First-principles data

Na3Sn (Immm) by r²SCAN => volume of the unit cell 220.6 Å³, number of formula units Z 2
Nb4AgSnC2 (P-6m2) by PET-MAD-S 1.6 (machine-learned potential) => volume of the unit cell 123.5 Å³, number of atoms in the cell 8
scheelite LuNbO4 (I41/a) by MACE-MPA-0 (machine-learned potential) => unit cell volume 293.2 Å³, number of atoms in the cell 24, volume per atom 12.22 Å³
Sc3Ru2Al (P4/mmm) by PET-OMat-S (machine-learned potential) => cell volume V (Z = 1) 105.7 Å³
Cd4ZnS4Se (R3m) by PBEsol => unit cell volume (hexagonal axes, 30 atoms) 726.5 Å³
TlGaTe2 (R-3m) by SCAN => volume of the conventional unit cell (hexagonal axes) 345.4 Å³, number of formula units Z 3
Y3Sc3FeSbP (Pm) by r²SCAN => volume of the conventional unit cell 205.0 Å³, number of formula units Z 1
B82-Zr2Al by rev-vdW-DF2 => unit cell volume 122.2 Å³, number of atoms in the cell 6
Sr2Ir (C2/m) by HSE06 => conventional cell volume 385.9 Å³, number of formula units Z 4
Ba3PCl3 (Pm-3m) by r2SCAN+rVV10 => volume of the unit cell 257.2 Å³, number of atoms in the cell 7
ilmenite-type CaSnO3 by AM05 => conventional cell volume (hexagonal axes, 30 atoms) 410.4 Å³
Cs2SiF6 (Fm-3m) by PET-MAD-S 1.6+D3(BJ) (machine-learned potential) => volume of the conventional unit cell (36 atoms) 686.4 Å³, volume per atom 19.07 Å³
Tl2O (R-3m) by PET-OMat-S+D3(BJ) (machine-learned potential) => conventional cell volume (hexagonal axes, 18 atoms) 413.3 Å³
MgAgZn2 (P4/mmm) by r²SCAN => unit cell volume (Z = 1) 64.69 Å³
Ba4MgSi2N6 (Fddd) by r2SCAN+rVV10 => cell volume (104 atoms) 1808 Å³
P-phase NaNbO3 (Pbcm) by revTPSS => unit-cell volume (40 atoms) 482.0 Å³
Y3Ge2Si2 (C2/m) by PET-OMat-S (machine-learned potential) => cell volume V (Z = 2) 298.5 Å³
B5AlSb6 (P3m1) by optB88-vdW => volume of the conventional unit cell (12 atoms) 248.3 Å³
Cd3HgS4 (R3m) by HSE06 => conventional cell volume (hexagonal axes) 616.4 Å³, number of formula units Z 3
Ti2Mo2C3 (R3m) by PET-OMat-S (machine-learned potential) => unit cell volume (hexagonal axes) 240.0 Å³, number of atoms in the cell 21
TaAu3 (P-6m2) by HSE12s => unit-cell volume (4 atoms) 70.74 Å³
K3RbLi2Bi2 (Pm) by PBEsol => volume of the unit cell 298.7 Å³, number of formula units Z 1
high-temperature BaSiO3 by PBEsol => unit cell volume 318.4 Å³, number of formula units Z 4
Sr2RuTcO6 (Cmcm) by r²SCAN => conventional cell volume 490.4 Å³, number of formula units Z 4, volume per atom 12.26 Å³